{"formula": "CsZnZrTe3", "sg": "P2_1/m, #11", "xc": "HSE06", "magnitude of the largest Zr magnetic moment within atomic spheres [Bohr magnetons]": 0.58}
{"formula": "SrCuTeO5", "sg": "C2/c", "xc": "HSE06", "magnitude of the largest Cu magnetic moment within atomic spheres [Bohr magnetons]": 0.76}